Computed values

We ran r²SCAN+D3(BJ) on Zn4SeS3Br4 [P1] and found that its hole mass (harmonic mean over directions) is 0.963 m_e.